r²SCAN+U predicts that YMoO3 (Pnma) has a gain of the lowest order found, collinear or not, over the try's own of 0.0 meV per magnetic atom, a gain of a non-collinear order with the crystal held of 0.0 meV per magnetic atom, a gain of a non-collinear order over the lowest collinear one of 0.0 meV per magnetic atom, a gain of a non-coplanar order over the lowest flat or collinear one of 0.0 meV per magnetic atom, a lead of the lowest order, collinear or not, over parallel spins of 58.8 meV per magnetic atom and a magnetisation with spins free to turn of 0.00 T.